Calculated properties

* AgAu5Al2 [Immm]: DFT (r2SCAN) DOS at the Fermi level (SOC included) 0.29 per eV per atom
* Sc4HfAu5 [P4/mmm]: DFT (r2SCAN) DOS at the Fermi level (SOC included) 0.67 per eV per atom